At the DFT (PBE) level, Ni3Sr2 (space group #164) shows a total magnetic moment of 0.00 μB/formula unit.
At the r2SCAN+rVV10 level, Cs2Se (space group #129) shows a net moment of 0.00 μB/formula unit.
At the r2SCAN+rVV10 level, KNbB2O6 (space group Cm) shows a net moment of 0.00 μB per formula unit.
At the DFT (r2SCAN) level, La2YbRh2 (space group Cmmm) (remark: the magnetic order is undecided) shows a net magnetic moment of 0.00 μB per formula unit.
At the DFT (r2SCAN) level, CuIn2GeO6 (space group C2/c) shows a total magnetic moment per formula unit of 0.00 μB.
According to DFT (r2SCAN), Sn2GaInFe6 (space group #160) has a magnetic moment of 14.38 μB/formula unit.
At the WC level, IrMn (space group P4/mmm) shows a magnetic moment per formula unit of 0.00 μB.
At the hybrid DFT (HSE06) level, La2TiVO6 (space group Fm-3m) (remark: another spin order may be lower) shows a total spin moment per formula unit of 2.99 μB.
According to r2SCANh, ZnZrWO6 (space group Pbcn) has a net moment per formula unit of 0.00 μB.
At the optB86b-vdW level, Pd2TiIn (space group Fm-3m) shows a net magnetic moment per formula unit of 0.00 μB.
According to PW91, SnMn3N (space group #166) has a total magnetic moment of 0.00 μB/formula unit.
According to DFT (r2SCAN), Zn2GeO4 (space group #122) has a magnetic moment per formula unit of 0.00 μB.
According to r2SCAN+rVV10, IrTeF7 (space group #14) has a total magnetic moment of 0.00 μB per formula unit.
According to DFT (r2SCAN), Ba3O5C (space group #12) has a total magnetic moment per formula unit of 0.00 μB.
At the r2SCAN+rVV10 level, Au2LiI3 (space group #12) shows a net magnetic moment of 0.00 μB/formula unit.
At the r2SCAN+rVV10 level, Zn2GeTe4 (space group #164) shows a total spin moment of 0.00 μB per formula unit.